r2SCAN meta-GGA gives trigonal AuIn6Sr2 in P-3m1, trigonal an ε2^inter(3 eV) of 13 and an ε2^inter(5 eV) of 3.8.
r2SCAN+SOC predicts that LaGa6 in P4/mmm has an E_form of -0.4 eV per atom.
r2SCAN meta-GGA predicts that rhombohedral Ag4S8Sb3 in R-3m, rhombohedral has a worst-axis resistivity scaling figure of merit ρ0 × λ of 26.7 ×10⁻¹⁶ Ω m².
r2SCAN meta-GGA predicts that orthorhombic Co14FeGa in Cmmm, orthorhombic has a volume magnetization μ0M of 1.90 T and a spin polarization at the Fermi level of -68 %.